Simulation summary

Formula  Space group  System  Method  Remark  Result
Y$_6$SnSe$_5$  C2/m  -  r2SCAN+rVV10  -  permittivity at 633 nm (ε1) 2.8; permittivity at 633 nm (ε2) 4.4
W$_2$NI$_8$  P$\bar{1}$  -  r2SCAN+U+rVV10  -  site moments (W) 0.62 μB; site moments (N) -0.40 μB
Mg2PN3  Cmc21  neutral Mg vacancy, Mg-rich  r2SCAN  -  formation energy 6.18 eV
V2O3(SeO3)2  P21/c  interstitial V, in the growth that favours it most  r2SCAN+rVV10 with HSE06 band edges  further charges may be stable  formation energy with Fermi level at valence band top (charge +4) -5.46 eV; formation energy with Fermi level at valence band top (charge +3) -4.29 eV; formation energy with Fermi level at valence band top (charge +2) -2.43 eV
Si3S4  P6222  -  r2SCAN+rVV10  -  net magnetic moment 0.00 μB/atom
FeCoPt$_2$  Pmm2  -  PET-OMat-S (machine-learned potential)  -  shear modulus (Hill average) 107.0 GPa; Young's modulus (Hill average) 229.7 GPa; highest zone-centre vibration of the computed cell 245.1 cm⁻¹; Poisson's ratio (Hill average) 0.073; longitudinal speed of sound in a polycrystal 3.847 km/s; transverse speed of sound in a polycrystal 2.610 km/s
Rb$_2$MoCl$_2$F$_4$  C2/m  -  r2SCAN+U  -  nearest neighbours (Mo–F) 1.94 Å; nearest neighbours (Mo–Cl) 2.46 Å; nearest neighbours (Rb–F) 2.92 Å
zinc tin nitride  P3m1  temperature: 300  Boltzmann equation in r2SCAN  -  mean lattice thermal conductivity in r2SCAN at 300 K 7.63 W/(m K); lattice thermal conductivity in its worst direction at 300 K by the Boltzmann equation in r2SCAN 7.35 W/(m K); ratio of the best direction's lattice thermal conductivity to the worst's at 300 K by the Boltzmann equation in r2SCAN 1.11; mean width of the phonons, as a share of their frequency, at 300 K by the Boltzmann equation in r2SCAN 5.00 %; share of the lattice thermal conductivity that is tunnelling between modes at 300 K by the Boltzmann equation in r2SCAN 4.00 %
La$_4$SnSb$_2$  I$\bar{4}$2d  -  r2SCAN  -  volume 33.4 Å³/atom
NiPdF$_6$  R$\bar{3}$  -  r2SCAN+U  -  isochoric specific heat at 298 K 0.577 J/(g K)
Hf$_2$Co$_3$Ni  R$\bar{3}$m  -  r2SCAN  -  states at the Fermi level per eV per atom of its element (Hf 5d) 0.63; states at the Fermi level per eV per atom of its element (Co 3d) 0.69; states at the Fermi level per eV per atom of its element (Ni 3d) 0.35
Ti$_2$HgCl$_4$  C2/m  1.5 GPa  MGGAC  -  theoretical band gap 0.00 eV
MnCo$_2$Ga$_4$  P4/mmm  -  r2SCAN  -  elastic constant (C11) 227 GPa; elastic constant (C12) 23.2 GPa; elastic constant (C13) 80.8 GPa; elastic constant (C33) 167 GPa; elastic constant (C44) 97.3 GPa; elastic constant (C66) 31.9 GPa
CaMgAg  Pnma  -  r2SCAN  -  plasma energy 4.8 eV; root mean square Fermi speed 0.65 ×10⁶ m/s; states of both spins at Fermi level 0.51 per eV per atom; electron phonon coupling lambda 0.24; transport electron phonon coupling 0.24; phonon energy below which half of the transport coupling lies 15 meV
Pt$_5$In  P$\bar{6}$2m  ε$_{biax}$ = +1.6% in the (0001) plane, all other strains zero  r2SCAN  without LO-TO splitting  highest zone-center phonon frequency 164 cm-1
amorphous ITZO (Sn:Zn:In = 63:26:11)  -  -  r2SCAN+rVV10  a learned potential made the glass  harmonic heat capacity (100 K) 0.170 J/(g K); harmonic heat capacity (150 K) 0.250 J/(g K); harmonic heat capacity (200 K) 0.311 J/(g K); harmonic heat capacity (250 K) 0.357 J/(g K); harmonic heat capacity (300 K) 0.391 J/(g K); harmonic heat capacity (400 K) 0.434 J/(g K)